When intermetallic Hg5Pb (Pmmn, No. 59) is calculated with GGA-PBEsol, the elastic shear modulus is 4 GPa and the E-modulus is 11 GPa.
When LiMoN2 (lithium molybdenum nitride) (R3m, No. 160) is calculated with r²SCAN, the elastic shear modulus is 80 GPa and the E-modulus is 208 GPa.
We ran r2SCAN+rVV10 on HfGe11S24 (P2, No. 3) and found that its elastic shear modulus is 15 GPa and its E-modulus is 37 GPa.
When Ba3Ti3O8 (barium titanium oxide) (Cmcm, No. 63) is calculated with r²SCAN, the elastic shear modulus is 64 GPa and the E-modulus is 164 GPa.
When Hg3Te2Cl2 (I213, No. 199) is calculated with r2SCAN+rVV10, the elastic shear modulus is 9 GPa and the E-modulus is 24 GPa.
We ran r²SCAN on BaPt2Zn3 (Cmcm) and found that its elastic shear modulus is 32.3 GPa, its E-modulus is 86.7 GPa, its Poisson coefficient is 0.34, its density is 10.1 g/cm³, its bulk modulus (K) is 88.0 GPa and its universal anisotropy index A^U is 1.2.
We ran r2SCAN+rVV10 on KIn4SnTe6 (P-3m1) and found that its elastic shear modulus is 18 GPa and its E-modulus is 46 GPa.
When Ca9O2F14 (P-3, No. 147) is calculated with r²SCAN, the elastic shear modulus is 35.8 GPa, the E-modulus is 93.6 GPa, the Poisson coefficient is 0.31, the density is 3.01 g/cm³, the bulk modulus (K) is 81.0 GPa and the universal anisotropy index A^U is 0.10.
When Fe3Ni6Ga (Cmmm) is calculated with r²SCAN, the elastic shear modulus is 85 GPa and the E-modulus is 223 GPa.
When triclinic CaGe2O5 is calculated with r2SCAN+rVV10, the elastic shear modulus is 71 GPa and the E-modulus is 182 GPa.
We ran r²SCAN on Cu9Be4AuSi4B2S20 (P1, No. 1) and found that its elastic shear modulus is 48 GPa and its E-modulus is 123 GPa.
We ran r2SCAN+rVV10 on K2ZrAs2S6 (P-3, No. 147) and found that its elastic shear modulus is 18.9 GPa, its E-modulus is 48.2 GPa, its Poisson coefficient is 0.28, its density is 3.04 g/cm³, its bulk modulus (K) is 33.4 GPa and its universal anisotropy index A^U is 0.71.
When Ta4Rh5Sb5 (tantalum rhodium antimonide) (I-4, No. 82) is calculated with r²SCAN, the elastic shear modulus is 62.6 GPa, the E-modulus is 166 GPa, the Poisson coefficient is 0.33, the density is 10.6 g/cm³, the bulk modulus (K) is 158 GPa and the universal anisotropy index A^U is 0.14.
When intermetallic Ca2La7 (P-31m, No. 162) is calculated with r²SCAN, the elastic shear modulus is 13.6 GPa, the E-modulus is 33.8 GPa, the Poisson coefficient is 0.24, the density is 4.86 g/cm³, the bulk modulus (K) is 21.7 GPa and the universal anisotropy index A^U is 1.7.
We ran r²SCAN on CaF2 (calcium fluoride) (P4/nmm, No. 129) and found that its elastic shear modulus is 21 GPa and its E-modulus is 58 GPa. In experiments on CaF2 (Fm-3m), the Young's modulus is 111 GPa (polycrystal, conventional grain size). In experiments on CaF2 (fluorite, Fm-3m), the shear modulus is 42.58 GPa (298 K, Hill average of single-crystal constants, pulse ultrasonic).
When intermetallic La5PdIn2 (Pbam, No. 55) is calculated with r²SCAN, the elastic shear modulus is 12.7 GPa, the E-modulus is 34.0 GPa, the Poisson coefficient is 0.34, the density is 6.69 g/cm³, the bulk modulus (K) is 24.8 GPa and the universal anisotropy index A^U is 7.3.
When LaRuIrSi2 (lanthanum ruthenium iridium silicide) (I-4m2, No. 119) is calculated with r²SCAN, the elastic shear modulus is 96.3 GPa, the E-modulus is 235 GPa, the Poisson coefficient is 0.22, the density is 9.13 g/cm³, the bulk modulus (K) is 135 GPa and the universal anisotropy index A^U is 0.40.
When Sr2Fe2OSe2F2 (I4/mmm, No. 139) is calculated with r²SCAN, the elastic shear modulus is 40.2 GPa, the E-modulus is 102 GPa, the Poisson coefficient is 0.27, the density is 5.34 g/cm³, the bulk modulus (K) is 69.1 GPa and the universal anisotropy index A^U is 0.47.
When Co2Pd7Te6 (C2) is calculated with r²SCAN, the elastic shear modulus is 30 GPa and the E-modulus is 81 GPa.
We ran r²SCAN on Sc2Zr5O13 (R3) and found that its elastic shear modulus is 100 GPa, its E-modulus is 259 GPa, its Poisson coefficient is 0.29, its density is 5.45 g/cm³, its bulk modulus (K) is 211 GPa and its universal anisotropy index A^U is 0.53. In experiments on Sc2Zr5O13 (R-3), the density is 5420 kg/m³.
When intermetallic Ba4AuIn3 (P4/mmm, No. 123) is calculated with r²SCAN, the elastic shear modulus is 14.2 GPa, the E-modulus is 35.9 GPa, the Poisson coefficient is 0.26, the density is 6.13 g/cm³, the bulk modulus (K) is 25.3 GPa and the universal anisotropy index A^U is 0.50.
When FeAlGe (iron aluminum germanide) (P4/nmm, No. 129) is calculated with r²SCAN, the elastic shear modulus is 78 GPa and the E-modulus is 180 GPa.
When MnTa2Se6 (manganese tantalum selenide) (C2/m, No. 12) is calculated with r2SCAN+rVV10, the elastic shear modulus is 25.5 GPa, the E-modulus is 62.3 GPa, the Poisson coefficient is 0.22, the density is 7.49 g/cm³, the bulk modulus (K) is 33.8 GPa and the universal anisotropy index A^U is 2.3.
We ran r²SCAN on Sm2EuBeO5 (samarium europium beryllium oxide) (P21/c, No. 14) and found that its elastic shear modulus is 80.7 GPa, its E-modulus is 206 GPa, its Poisson coefficient is 0.28, its density is 8.16 g/cm³, its bulk modulus (K) is 151 GPa and its universal anisotropy index A^U is 0.17.